{"formula": "CeAu2Si2", "sg": "I4/mmm", "xc": "r2SCAN meta-GGA", "Si-site V_zz [×10²¹ V/m²]": 0.78, "Si quadrupolar asymmetry parameter η_Q": 0.39}
{"formula": "NaTlIBr", "sg": "R3m", "xc": "r2SCAN+rVV10", "Na-site V_zz [×10²¹ V/m²]": 0.118, "Na quadrupolar asymmetry parameter η_Q": 0.00, "Na quadrupolar coupling constant C_Q (absolute value) [MHz]": 0.297, "position of the highest-frequency peak in the sodium NQR spectrum [MHz]": 0.149, "Tl-site V_zz [×10²¹ V/m²]": -6.87, "Tl quadrupolar asymmetry parameter η_Q": 0.00}